Computed values

crystal; space group; theory; mean longitudinal polar phonon [meV]
rhombohedral NaCd4P3; R-3m, #166; r²SCAN; 21
cubic La3Au3Sb4; I-43d, #220; r2SCAN+rVV10 and r2SCAN; 14
Sn(SO3)2; P21/c; r²SCAN; 57